DFT results

compound, symmetry, method, magnetic moment [μB per formula unit]
Sr2Al3Ge, R-3m, r2SCAN, 0.00